Co₂NiBe₃ (space group Cmcm) (element: Ni) was studied in a learned potential, harmonic, on a structure that the potential relaxed and DFT didn't, where its MLIP ratio of the top to the bottom of the first phonon gap (1 if gapless) equals 1.68, its zero-point energy from a machine-learned potential equals 66.2 meV atom⁻¹, its S_vib (298 K, MLIP) equals 105.0 J/(mol K), its average vibrational frequency of Ni from a machine-learning potential equals 226 cm^-1 and its √⟨u²⟩ per Cartesian direction for Ni at T = 298 K (machine-learned force field) equals 0.060 Å.